In6NiSr (space group P4/mmm, tetragonal) was studied in DFT (r2SCAN), where its zz component of the Sr electric-field-gradient tensor in its principal axis system equals 3.54 ×10²¹ V/m², its EFG asymmetry parameter η at the Sr site equals 0.00, its abs(CQ) for Sr equals 26.1 MHz, its highest nuclear quadrupole resonance frequency of strontium equals 4.35 MHz, its zz component of the Ni electric-field-gradient tensor in its principal axis system equals -1.12 ×10²¹ V/m² and its EFG asymmetry parameter η at the Ni site equals 0.00.
Within DFT (r2SCAN), AgRuLa4 (space group F-43m, cubic) is found to have a zz component of the Ru electric-field-gradient tensor in its principal axis system of 5.60 ×10²¹ V/m², an EFG asymmetry parameter η at the Ru site of 0.00, an abs(CQ) for Ru of 62.3 MHz, a highest nuclear quadrupole resonance frequency of ruthenium of 18.7 MHz, a zz component of the Ag electric-field-gradient tensor in its principal axis system of -4.00 ×10²¹ V/m² and an EFG asymmetry parameter η at the Ag site of 0.00.
Within DFT (r2SCAN), Au3Y2Si (space group Pmm2, orthorhombic) is found to have a zz component of the Si electric-field-gradient tensor in its principal axis system of 3.07 ×10²¹ V/m² and an EFG asymmetry parameter η at the Si site of 0.31.
Within DFT (r2SCAN), TcMg3N4 (space group Pmn21, orthorhombic) is found to have a zz component of the Tc electric-field-gradient tensor in its principal axis system of -6.75 ×10²¹ V/m², an EFG asymmetry parameter η at the Tc site of 0.36, an abs(CQ) for Tc of 21.1 MHz and a highest nuclear quadrupole resonance frequency of technetium of 3.47 MHz.
InCsH (space group R-3m, rhombohedral) was studied in r2SCAN+rVV10, where its zz component of the Cs electric-field-gradient tensor in its principal axis system equals 1.41 ×10²¹ V/m², its EFG asymmetry parameter η at the Cs site equals 0.00, its abs(CQ) for Cs equals 0.117 MHz, its highest nuclear quadrupole resonance frequency of cesium equals 0.025 MHz, its zz component of the In electric-field-gradient tensor in its principal axis system equals 4.18 ×10²¹ V/m² and its EFG asymmetry parameter η at the In site equals 0.00.
CrTcF6 (space group C2/m) was studied in r2SCAN+U, where its zz component of the Cr electric-field-gradient tensor in its principal axis system equals -1.15 ×10²¹ V/m², its EFG asymmetry parameter η at the Cr site equals 0.31, its abs(CQ) for Cr equals 4.17 MHz, its highest nuclear quadrupole resonance frequency of chromium equals 2.12 MHz, its zz component of the Tc electric-field-gradient tensor in its principal axis system equals 17.7 ×10²¹ V/m² and its EFG asymmetry parameter η at the Tc site equals 0.13.
Within r2SCAN+rVV10, Ga4NdNaSe8 (space group Fddd, orthorhombic) is found to have a zz component of the Na electric-field-gradient tensor in its principal axis system of -0.26 ×10²¹ V/m², an EFG asymmetry parameter η at the Na site of 0.81, an abs(CQ) for Na of 0.655 MHz and a highest nuclear quadrupole resonance frequency of sodium of 0.361 MHz.
Within DFT (r2SCAN), NaGe2N3 (space group Cmc21, orthorhombic) is found to have a zz component of the Na electric-field-gradient tensor in its principal axis system of -0.68 ×10²¹ V/m², an EFG asymmetry parameter η at the Na site of 0.95, an abs(CQ) for Na of 1.72 MHz, a highest nuclear quadrupole resonance frequency of sodium of 0.982 MHz, a zz component of the Ge electric-field-gradient tensor in its principal axis system of -7.58 ×10²¹ V/m² and an EFG asymmetry parameter η at the Ge site of 0.16.
Within DFT (r2SCAN), In4Mg2Ca (space group I4/mmm, tetragonal) is found to have a zz component of the Ca electric-field-gradient tensor in its principal axis system of 1.62 ×10²¹ V/m², an EFG asymmetry parameter η at the Ca site of 0.00, an abs(CQ) for Ca of 1.60 MHz, a highest nuclear quadrupole resonance frequency of calcium of 0.343 MHz, a zz component of the Mg electric-field-gradient tensor in its principal axis system of -0.74 ×10²¹ V/m² and an EFG asymmetry parameter η at the Mg site of 0.00.
FePd2Au2 (space group I4/mmm) was studied in DFT (r2SCAN), where its zz component of the Fe electric-field-gradient tensor in its principal axis system equals 1.07 ×10²¹ V/m², its EFG asymmetry parameter η at the Fe site equals 0.00, its zz component of the Pd electric-field-gradient tensor in its principal axis system equals -0.93 ×10²¹ V/m², its EFG asymmetry parameter η at the Pd site equals 0.00, its abs(CQ) for Pd equals 14.9 MHz and its highest nuclear quadrupole resonance frequency of palladium equals 4.46 MHz.
NiMo2 (space group I4/mmm, tetragonal) was studied in DFT (r2SCAN), where its zz component of the Mo electric-field-gradient tensor in its principal axis system equals -2.32 ×10²¹ V/m², its EFG asymmetry parameter η at the Mo site equals 0.00, its abs(CQ) for Mo equals 1.23 MHz, its highest nuclear quadrupole resonance frequency of molybdenum equals 0.370 MHz, its zz component of the Ni electric-field-gradient tensor in its principal axis system equals -1.61 ×10²¹ V/m² and its EFG asymmetry parameter η at the Ni site equals 0.00.
PdKSb2 (space group R3m, rhombohedral) was studied in r2SCAN+rVV10, where its zz component of the K electric-field-gradient tensor in its principal axis system equals -1.54 ×10²¹ V/m², its EFG asymmetry parameter η at the K site equals 0.00, its abs(CQ) for K equals 2.24 MHz, its highest nuclear quadrupole resonance frequency of potassium equals 1.12 MHz, its zz component of the Pd electric-field-gradient tensor in its principal axis system equals 1.29 ×10²¹ V/m² and its EFG asymmetry parameter η at the Pd site equals 0.00.